According to LDA, NiRuSi₂Ti (space group I4̄m2, no. 119) has a cell volume V (10 atoms) of 133.8 Å³.
According to PBEsol, WTiC2 (space group P-6m2) has a unit-cell volume (4 atoms) of 46.95 Å³.
According to r²SCAN, Ca₂Cu₅Ni₁₂ (space group R3̄m, no. 166) has a volume of the unit cell (hexagonal axes, Z = 3) of 718.8 Å³.
At the PBEsol level, HfN₄NbTa₂ (space group P2/m, no. 10) shows a volume of the unit cell of 85.67 Å³ and a number of formula units Z of 1.
At the PBE level, Li₂NbO₆Ta (space group Cm, no. 8) shows a unit cell volume (20 atoms) of 252.7 Å³.
According to r²SCAN, BaBeLa₂O₅ (space group P2₁/c, no. 14) has a unit cell volume of 507.2 Å³, a number of atoms in the cell of 36 and a volume per atom of 14.09 Å³.
At the r2SCAN+rVV10 level, Cl₄Li₂Mg (space group P4₁22, no. 91) shows a unit-cell volume of 554.7 Å³ and a number of formula units Z of 4.
At the r²SCAN level, wurtz-kesterite GeLi₂Se₄Zn shows a conventional cell volume (16 atoms) of 375.2 Å³ and a volume per atom of 23.45 Å³.
According to r2SCAN+SOC, LaPd2SbP (space group P4/nmm) has a unit cell volume (Z = 2) of 205.2 Å³.
According to rev-vdW-DF2, GeInTe₃ (space group R3̄, no. 148) has a unit cell volume (hexagonal axes, 30 atoms) of 953.7 Å³.
At the PET-OMat-S (machine-learned potential) level, ilmenite-type MgSnO3 (space group R-3) shows a volume of the conventional unit cell (hexagonal axes) of 352.0 Å³ and a number of atoms in the cell of 30.
According to LDA, FO₂TeTl (space group Cm, no. 8) has a unit cell volume of 170.5 Å³, a number of formula units Z of 2 and a volume per atom of 17.05 Å³.
At the SevenNet-0 (machine-learned potential) level, Al₆CuNiTi₄ (space group P3̄m1, no. 164) shows a unit cell volume of 181.5 Å³ and a number of formula units Z of 1.
According to r2SCANh, CuFeSe₂ (space group P4̄2m, no. 111) has a volume of the conventional unit cell (Z = 2) of 176.2 Å³.
At the PET-OMAD-S (machine-learned potential) level, HfMo₃N₄ (space group P3̄m1, no. 164) shows a cell volume V of 81.72 Å³ and a number of atoms in the cell of 8.
At the r2SCAN+rVV10 level, Ag2Cl (space group P-3m1) shows a unit cell volume of 56.79 Å³ and a number of formula units Z of 1.
According to PBEsol, Os₂P₂Y (space group I4/mmm, no. 139) has a volume of the conventional unit cell (Z = 2) of 155.4 Å³.
At the PET-OMat-S (machine-learned potential) level, BaO₃Ti (space group Amm2, no. 38) shows a volume of the conventional unit cell (10 atoms) of 135.8 Å³.
According to r²SCAN, Fe₃Rh₄Si (space group I4/mmm, no. 139) has a cell volume of 209.0 Å³ and a number of atoms in the cell of 16.
At the HISS level, L12 AuPd3 (space group Pm-3m) shows a volume of the unit cell (4 atoms) of 62.22 Å³.
At the GFN1-xTB (tight binding) level, Ge₂Si₃Sn (space group Imm2, no. 44) shows a unit cell volume (Z = 2) of 291.4 Å³.
At the PET-MAD-S 1.6 (machine-learned potential) level, AlAsGaP (space group Cm, no. 8) shows a volume of the unit cell of 172.7 Å³ and a number of formula units Z of 2.
According to optB86b-vdW, MgSSe₂TeZn₃ (space group Pm, no. 6) has a conventional cell volume of 195.7 Å³ and a number of atoms in the cell of 8.
At the HSE06 level, ε-FeHO₂ shows a unit cell volume (8 atoms) of 66.40 Å³ and a volume per atom of 8.300 Å³.
At the PBEsol level, LaAgSb2 (space group P4/nmm) shows a volume of the conventional unit cell (Z = 2) of 204.0 Å³.
At the r²SCAN level, Cu₃In₇ (space group Im3̄m, no. 229) shows a conventional cell volume (Z = 4) of 836.0 Å³.
According to PET-OMat-S (machine-learned potential), As₄Hf₃Rh₄Ti (space group P4̄3m, no. 215) has a volume of the conventional unit cell of 219.7 Å³, a number of atoms in the cell of 12 and a volume per atom of 18.31 Å³.
According to r2SCAN+rVV10, BeCaSi (space group P6̄m2, no. 187) has a unit-cell volume of 56.85 Å³, a number of atoms in the cell of 3 and a volume per atom of 18.95 Å³.
According to vdW-DF3-opt2, O₂PbS₂SrZn₂ (space group P3m1, no. 156) has a cell volume of 153.4 Å³ and a number of atoms in the cell of 8.
At the PET-OMat-S (machine-learned potential) level, AuBr₆Cs₂H (space group I4/mmm, no. 139) shows a volume of the unit cell (Z = 2) of 724.8 Å³.
At the vdW-DF3-opt2 level, Bi₃IO₄ (space group P4/mmm, no. 123) shows a cell volume V of 153.6 Å³, a number of formula units Z of 1 and a volume per atom of 19.20 Å³.
According to AM05, SrYZn (space group P4/nmm) has a conventional cell volume (6 atoms) of 188.3 Å³.